Simulation summary

Si$_4$C$_3$Ge [P$\bar{4}$3m, cubic] by PBEsol -> unit cell volume 100.8 Å³, number of formula units Z 1, volume per atom 12.60 Å³